platinum zinc phosphide (Pt5ZnP) (space group P4/mmm) by r2SCAN -> highest phonon energy 42 meV
intermetallic Sc2MgIr4Ga (space group P4/mmm) by PBEsol + spin-orbit coupling -> highest phonon energy 45 meV